At the MACE-MPA-0 (machine-learned potential) level, Ta2O5 (Pmmn) shows a conventional cell volume (Z = 2) of 198.8 Å³.
At the DFT-r2SCAN level, orthorhombic C4 S1 Sc1 Y2 (Imm2) shows a unit cell volume (Z = 2) of 238.6 Å³ and a volume per atom of 14.91 Å³.
According to r2SCAN+D3(BJ)-ATM, rhombohedral N2 V1 Zn1 (R-3m) has a volume of the conventional unit cell (hexagonal axes, 12 atoms) of 110.0 Å³.
According to DFT-PBE, orthorhombic Co1 Ni1 Si2 (Pmc21) has a cell volume (Z = 2) of 95.65 Å³.